Calculated properties

Formula	Symmetry	System	experiment	Functional	Result
UNi2B2C	I4/mmm	-	-	r²SCAN	Drude plasma frequency 2.56 eV; Fermi-surface rms average of vF 1.78 ×10⁵ m/s; product of resistivity and mean free path 15.1 ×10⁻¹⁶ Ω m²; smallest principal plasma frequency 2.50 eV; Drude plasma energy (maximum over directions) 2.67 eV; ρ × λ (best axis) 14.9 ×10⁻¹⁶ Ω m²
Ca2RhPt3Si4	P-4m2	-	-	r²SCAN	Fermi-level DOS including spin-orbit effects 0.32 per eV per atom; cohesion energy calculated with SO coupling 5.37 eV/atom
Sr2TiO3F2	P4/nmm	v_Ti defect, in the growth environment that most promotes this defect	-	r2SCAN with HSE06 band edges	ΔEf(q = +2) with the Fermi energy at the VBM 3.56 eV; ΔEf(q = +1) with the Fermi energy at the VBM 4.04 eV; ΔEf(q = 0) with the Fermi energy at the VBM 4.70 eV; ΔEf(q = -1) with the Fermi energy at the VBM 6.03 eV; ΔEf(q = -2) with the Fermi energy at the VBM 7.64 eV; ΔEf(q = -3) with the Fermi energy at the VBM 9.77 eV
BP	P63mc	-	BP (F-43m): cohesive energy = 5.04 eV per atom (heats of formation); BP (cubic, F-43m): density = 2.97 g/cm³	r²SCAN	density 2.97 g/cm3; energy above the convex hull of competing phases -291 meV atom⁻¹; E_coh 5.27 eV/atom
ScInCrCl6	C2	-	-	r2SCAN+U+rVV10	density of states effective mass for electrons 5.6 m_e; effective conduction band density of states (300 K) 3.3e+20 cm⁻³; energy separation to the next conduction band of the same spin 0.44 eV; separation between the spin-up and spin-down conduction band minima 0.44 eV; hole mass 9.3 m_e; density of states effective mass of holes 6.3 m_e
WMoSe4	P-6m2	electrons	-	HSE06+SOC	peak thermoelectric power factor per relaxation time at room temperature 22 ×10¹⁰ W/(m K² s); peak thermoelectric power factor per relaxation time at 600 K 59 ×10¹⁰ W/(m K² s); peak thermoelectric power factor per relaxation time at 900 K 87 ×10¹⁰ W/(m K² s)
Fe3CoMn2	C2/m	-0.8% biaxial strain parallel to (001)	-	r²SCAN	net magnetic moment μ 2.35 μB/atom
FeGaGe	Fddd	-	-	r²SCAN	maximum local moment m_max 2.09 μ_B; μ0M 0.52 T; absolute spin polarisation at the Fermi level 18 %; magnetic energy difference ΔE = E_other − EFM (lowest-energy other order) 8 meV per magnetic atom